DFT results

When TiVCu (P4/nmm) is calculated with r²SCAN, the ⟨V_Bader⟩(Ti) is 11.4 Å3, the ⟨V_Bader⟩(V) is 15.4 Å3 and the ⟨V_Bader⟩(Cu) is 15.2 Å3.
When Fr4Sr3F10 (I4/mmm) is calculated with r²SCAN, the ⟨V_Bader⟩(Fr) is 40.7 Å3, the ⟨V_Bader⟩(Sr) is 16.4 Å3 and the ⟨V_Bader⟩(F) is 17.9 Å3.
We ran r2SCAN+rVV10 on Y4BiAs2Te (P2/m) and found that its ⟨V_Bader⟩(Y) is 16.3 Å3, its ⟨V_Bader⟩(Bi) is 41.9 Å3, its ⟨V_Bader⟩(As) is 34.7 Å3 and its ⟨V_Bader⟩(Te) is 40.1 Å3.
We ran r2SCAN+rVV10 on CuIn5Se8 (P-42m) and found that its ⟨V_Bader⟩(Cu) is 15.6 Å3, its ⟨V_Bader⟩(In) is 21.1 Å3 and its ⟨V_Bader⟩(Se) is 33.0 Å3.
When La3AgAl2 (P4/mmm) is calculated with r²SCAN, the ⟨V_Bader⟩(La) is 25.4 Å3, the ⟨V_Bader⟩(Ag) is 29.5 Å3 and the ⟨V_Bader⟩(Al) is 30.1 Å3.
We ran r²SCAN on Sc5Mg2Ir2Au (P4/mbm) and found that its ⟨V_Bader⟩(Sc) is 13.1 Å3, its ⟨V_Bader⟩(Mg) is 15.8 Å3, its ⟨V_Bader⟩(Ir) is 39.1 Å3 and its ⟨V_Bader⟩(Au) is 35.2 Å3.
When Y3PdO (Cmcm) is calculated with r²SCAN, the ⟨V_Bader⟩(Y) is 17.8 Å3, the ⟨V_Bader⟩(Pd) is 34.9 Å3 and the ⟨V_Bader⟩(O) is 14.1 Å3.
We ran r²SCAN on Ba2Si5N8 (Pmn2_1) and found that its ⟨V_Bader⟩(Ba) is 22.6 Å3, its ⟨V_Bader⟩(Si) is 3.2 Å3 and its ⟨V_Bader⟩(N) is 16.0 Å3.
We ran r²SCAN on Sc5O7 (C2/m) and found that its ⟨V_Bader⟩(Sc) is 8.6 Å3 and its ⟨V_Bader⟩(O) is 12.6 Å3.
When Sr2PdSi (Amm2) is calculated with r²SCAN, the ⟨V_Bader⟩(Sr) is 22.4 Å3, the ⟨V_Bader⟩(Pd) is 35.4 Å3 and the ⟨V_Bader⟩(Si) is 34.1 Å3.
When La4AgGa12 (Im-3m) is calculated with r²SCAN, the ⟨V_Bader⟩(La) is 22.2 Å3, the ⟨V_Bader⟩(Ag) is 23.1 Å3 and the ⟨V_Bader⟩(Ga) is 20.6 Å3.
When InSn2S4 (Cmmm) is calculated with r²SCAN, the ⟨V_Bader⟩(In) is 15.3 Å3, the ⟨V_Bader⟩(Sn) is 19.6 Å3 and the ⟨V_Bader⟩(S) is 28.4 Å3.
We ran r²SCAN on Co2Ni5Rh4 (C2/m) and found that its ⟨V_Bader⟩(Co) is 10.6 Å3, its ⟨V_Bader⟩(Ni) is 10.7 Å3 and its ⟨V_Bader⟩(Rh) is 14.3 Å3.
When FrZnCrF6 (Imma) is calculated with r2SCAN+U, the ⟨V_Bader⟩(Fr) is 40.3 Å3, the ⟨V_Bader⟩(Zn) is 8.4 Å3, the ⟨V_Bader⟩(Cr) is 7.4 Å3 and the ⟨V_Bader⟩(F) is 14.0 Å3.
When Ti3Ni4Ga (P4/mmm) is calculated with r²SCAN, the ⟨V_Bader⟩(Ti) is 9.7 Å3, the ⟨V_Bader⟩(Ni) is 15.1 Å3 and the ⟨V_Bader⟩(Ga) is 14.2 Å3.
When Mn2Ti3Sb(PO4)6 (R3) is calculated with r2SCAN+U, the ⟨V_Bader⟩(Mn) is 11.5 Å3, the ⟨V_Bader⟩(Ti) is 7.4 Å3, the ⟨V_Bader⟩(Sb) is 16.0 Å3, the ⟨V_Bader⟩(P) is 2.8 Å3 and the ⟨V_Bader⟩(O) is 15.4 Å3.